Within DFT (r2SCAN), Zr4CoN2 (Cmcm) is found to have a unit cell volume of 420.6 Å³ and a number of formula units Z of 4.
K2Zr3Pd9P7 (P-6, #174) was studied in DFT (r2SCAN), where its volume of the unit cell (21 atoms) equals 349.2 Å³.
MgFePd6 (P4/mmm) was studied in DFT (PBEsol), where its unit cell volume equals 115.2 Å³ and its number of atoms in the cell equals 8.
Within hybrid DFT (HSE06), Zn4Se3S (I-42m, #121) is found to have a volume of the unit cell of 357.0 Å³ and a number of formula units Z of 2.
Within PET-OMat-S (machine-learned potential), BaAg2GeSi (I4mm, #107) is found to have a volume of the unit cell of 228.5 Å³ and a number of formula units Z of 2.
RhCo (Fd-3m) was studied in MACE-MPA-0 (machine-learned potential), where its volume of the conventional unit cell (Z = 16) equals 416.2 Å³.
Within rev-vdW-DF2, CdI2-type HfSe2 is found to have a volume of the unit cell of 74.48 Å³ and a number of atoms in the cell of 3.
MgZn2Se3 (P63mc, #186) was studied in rSCAN, where its unit cell volume equals 285.9 Å³, its number of formula units Z equals 2 and its volume per atom equals 23.83 Å³.